DFT results

Y2NbS5 (No. 62) | r2SCAN+rVV10 (remark: the magnetic order is undecided) | lead of parallel spins over the best other order: 8 meV per magnetic atom
Ba3Fe2B4C4AsP (No. 41) | DFT-r2SCAN | lead of parallel spins over the best other order: -276 meV per magnetic atom
NiAs-type vanadium monotelluride (No. 194) | r2SCAN+rVV10 | lead of parallel spins over the best other order: -159 meV per magnetic atom